compound; space group; functional; remark; result
BaHfRuO6; P312; HSE06; -; calculated Eg^dir 1.29 eV
AgCuS₃Ti; No. 11; r²SCAN; -; "EFG Vzz (Ti) -2.41 ×10²¹ V/m²; asymmetry parameter of the electric field gradient at Ti 0.54; unsigned quadrupole coupling constant (QCC) of Ti 14.4 MHz; Ti NQR frequency ν_NQR (highest line) 2.99 MHz"
CaH₄Zn; No. 63; r²SCAN; -; "energy above hull (E_hull) 15 meV/atom; cohesion energy 2.50 eV atom⁻¹; density ρ 2.50 g cm⁻³"
PdSb₂Sm; No. 129; r²SCAN; -; "unscreened plasma frequency 4.3 eV; square root of the mean-square Fermi velocity 0.54 ×10⁶ m/s; ω_log 8.6 meV; coupling-weighted RMS phonon energy 11 meV; λ⟨ω²⟩ 93 meV²; phonon energy at 50% of the integrated e-ph coupling strength λ 8.5 meV"
MoSe₆Te₂W₃; No. 187; r2SCAN + spin-orbit coupling; The undoped crystal's own electrons and holes change the coefficient by 10 μV/K or more up to 10¹⁸ per cm³ at 600 K and up to 10¹⁹ at 900 K, and the second set's often at heavier doping and lower temperature too. Those values, of which some even have their sign reversed, hang on the gap, and on giving electrons and holes the same relaxation time. r2SCAN usually makes a gap too narrow. HSE06 gives these bands a gap of 1.08 eV; "undoped thermopower S at 600 K with relaxation time inversely proportional to the DOS -306 μV K⁻¹; undoped thermopower S at 900 K with relaxation time inversely proportional to the DOS -214 μV K⁻¹"
MgNa₂Se₄Sn; No. 82; r2SCAN+D3(BJ)-ATM; -; "wavenumber of the lowest-lying optical phonon at the Brillouin zone centre (negative if imaginary) 56.32 cm⁻¹; relative permittivity εr (electronic contribution, averaged over directions) 4.561; n_avg (long-wavelength limit, mean over directions) 2.136; extraordinary minus ordinary refractive index 0.001"
Sb₂SiZr; No. 38; HSE06; doubtful; mean density of states in a window of roughly ±0.2 eV centred on EF 0.088 states/eV per atom
OPdZr₃; No. 63; r²SCAN; -; ρλ product along the least favorable axis 27.1 ×10⁻¹⁶ Ω m²
K3GdF6; P21/c; r2SCAN+D3; -; heat of formation -3.6 eV atom⁻¹
Ir₂Y₅; No. 2; BEEF-vdW; -; mean density of states in a window of roughly ±0.4 eV centred on EF 1.012 states/eV per atom
Ni₇Pt₂₅; No. 166; r²SCAN; -; "G 81 GPa; Young's modulus 219 GPa"
AuNi₂Pd₃; No. 123; r2SCAN + spin-orbit coupling; -; "Ni orbital magnetic moment (spin quantization axis along c) 0.086 μ_B; orbital moment of Ni for a-axis magnetisation 0.086 μ_B"